[r²SCAN+D3(BJ)] TaW3S5Se3 [No. 8], -2% biaxial strain parallel to (100): density of states within about 0.4 eV of the Fermi level = 0.268 states/eV per atom, energy relative to the unstrained cell = 13.64 meV/atom, mean in-plane stress, positive in tension = -5.791 GPa
[r²SCAN+rVV10] RbPbYCl6 [No. 163]: field gradient Vzz (Y) = 0.21 ×10²¹ V/m², field gradient's asymmetry (Y) = 0.00, field gradient Vzz (Cl) = -4.25 ×10²¹ V/m², field gradient's asymmetry (Cl) = 0.60, quadrupole coupling size (Cl) = 8.39 MHz, highest NQR line (Cl) = 4.44 MHz
[r2SCAN] LaAuGa3 [I-4m2]: energy of formation = -0.70 eV/atom
[r²SCAN+rVV10] Zn4InP5 [No. 10]: density = 4.47 g/cm³, energy above competing phases = 29 meV/atom, cohesive energy = 2.97 eV/atom
[r²SCAN+rVV10] Ti2AsSe2 [R-3m]: electrons per atom (filled shells, Ti 3d) = 2.8, band centre from the Fermi level (filled shells, Ti 3d) = -2.97 eV, electrons per atom (filled shells, As 4s) = 1.6, band centre from the Fermi level (filled shells, As 4s) = -11.96 eV, electrons per atom (filled shells, As 4p) = 3.9, band centre from the Fermi level (filled shells, As 4p) = -4.03 eV
[HSE06] Rb2Cr4O13 [P21/c]: calculated least direct gap = 3.29 eV, calculated band gap with spin-orbit coupling = 3.29 eV
[r²SCAN+rVV10] Cs3PaPu2Te6 [No. 12]: mean Bader charge (Cs) = 0.76 e, mean Bader charge (Pa) = 1.92 e, mean Bader charge (Pu) = 1.53 e, mean Bader charge (Te) = -1.21 e
[r2SCAN] Ir3PdGa4 [No. 123]: unscreened plasma energy of free electrons = 5.07 eV, least unscreened plasma energy over polarisations = 4.52 eV, lowest plasmon = 19.69 eV, plasmonic quality −ε1/ε2 at 633 nm = 0.11, sunlight absorbed by an opaque piece = 41 %, daylight through a 10 nm film = 33 %
[r2SCAN] Sr2Pd4InSb3 [No. 115]: resistivity times mean free path along worst axis = 21.0 ×10⁻¹⁶ Ω m²
[r²SCAN+rVV10] K3AuI [No. 11]: colour CIELAB (L*) = 53, colour CIELAB (a*) = -11, colour CIELAB (b*) = 11, colour CIELAB (C*) = 16
[HSE06] inverse spinel MgGa2O4 [Imma], Si on Ga's site, site 4e at 0 0.25 0.63: transition level above valence band (+1/0) = 4.51 eV, transition level below conduction band (+1/0) = 0.04 eV
[HSE06] alpha-alumina [No. 167], germanium–yttrium defect pair (Ge_Al–Y_Al) (remark: Ge_Al–Y_Al(-3) may not be converged; some electrons of Ge_Al–Y_Al(-3) may be the host's own): net spin moment (charge -3) = 0 μB
[r2SCAN] MgAg2Ga2 [No. 139]: resistivity times mean free path along worst axis = 15.1 ×10⁻¹⁶ Ω m²
[r²SCAN+rVV10] Pt(111)/WO2(100) stack (remark: this method failed its lab check): work of separation = 2.01 J/m², work of adhesion (at most twice the metal's surface energy) = 2.01 J/m², contact angle = 92 degrees
[r2SCAN] CaMgAg2Ga2 [No. 164]: plasma frequency = 5.80 eV, rms Fermi velocity = 8.50 ×10⁵ m/s, resistivity times mean free path = 13.1 ×10⁻¹⁶ Ω m², lowest plasma frequency = 3.76 eV, highest plasma frequency = 6.58 eV, resistivity times mean free path along best axis = 10.5 ×10⁻¹⁶ Ω m²
[Stillinger-Weber (force field)] Hg3ZnTe4 [No. 121] (remark: without LO-TO splitting): top optical phonon = 250 cm-1